[r²SCAN, from the Fermi surface] KSrBi2O6 [I-42m, #121]: mean intraband plasma frequency = 3.60 eV
[r²SCAN+rVV10, from the Fermi surface] LaCu2 [P6/mmm]: mean intraband plasma frequency = 5.34 eV